At the r2SCAN level, Sr3Zn11 [Immm] shows a ΔE$_{hull}$ of 42 meV/atom, an E$_{coh}$ of 1.75 eV per atom, a total DOS at the Fermi energy of 0.37 per eV per atom, a bare electronic specific heat coefficient γ of 12.3 mJ/(mol K²) and a D$_{calc}$ of 5.90 g/cm³.
According to r2SCAN, YPt3B [P21/m] has a ΔE$_{hull}$ of 85 meV/atom, an E$_{coh}$ of 6.39 eV per atom, a total DOS at the Fermi energy of 0.24 per eV per atom, a bare electronic specific heat coefficient γ of 2.80 mJ/(mol K²), a D$_{calc}$ of 14.43 g/cm³ and a spin-orbit-corrected formation energy per atom of -0.888 eV per atom.
According to r2SCAN, Ca$_{5}$YPt$_{6}$ [Cmmm] has a ΔE$_{hull}$ of 27 meV/atom, an E$_{coh}$ of 5.06 eV per atom, a total DOS at the Fermi energy of 0.18 per eV per atom, a bare electronic specific heat coefficient γ of 5.2 mJ/(mol K²), a D$_{calc}$ of 9.66 g/cm³ and a spin-orbit-corrected formation energy per atom of -0.949 eV per atom.
According to r2SCAN, InAl$_{8}$ [I4/mmm] has a ΔE$_{hull}$ of 87 meV/atom, an E$_{coh}$ of 3.37 eV per atom, a total DOS at the Fermi energy of 0.41 per eV per atom, a bare electronic specific heat coefficient γ of 8.82 mJ/(mol K²) and a D$_{calc}$ of 3.59 g/cm³.